crystal  symmetry  functional  result
Pt3Si  Pm-3m  DFT-r2SCAN  unit cell volume 58.41 Å³; number of atoms in the cell 4
Si2CGe  P3m1  PET-OMat-S (machine-learned potential)  unit cell volume 61.18 Å³; number of formula units Z 1; volume per atom 15.29 Å³
RhPtNiAl3  P4mm  DFT-r2SCAN  volume of the unit cell (Z = 1) 78.74 Å³; volume per atom 13.12 Å³
SrBiSb  Cmmm  r2SCAN+rVV10  conventional cell volume 388.4 Å³; number of atoms in the cell 12
Cu8Sn3WSe4S8  Cm  DFT-r2SCAN  cell volume 991.7 Å³; number of formula units Z 2
SrBi4Te7  P-3m1  optB86b-vdW  unit cell volume (12 atoms) 421.7 Å³; volume per atom 35.14 Å³
Y6RuGa  P21/m  DFT-r2SCAN  cell volume 449.1 Å³; number of atoms in the cell 16
ZrTa2S6  P-31m  r2SCAN+rVV10  unit cell volume (Z = 1) 184.0 Å³; volume per atom 20.45 Å³
Na2Ni2MnCl8  C2/m  r2SCAN+U  unit cell volume 587.1 Å³; number of formula units Z 2
PtTi11O24  Pmm2  r2SCAN+U  volume of the conventional unit cell (36 atoms) 415.8 Å³
Cu2AgZn2  C2/m  DFT-r2SCAN  conventional cell volume (Z = 2) 135.1 Å³
Pb4Zn4S3Te5  P3m1  MACE-MPA-0 (machine-learned potential)  unit-cell volume 532.8 Å³; number of formula units Z 1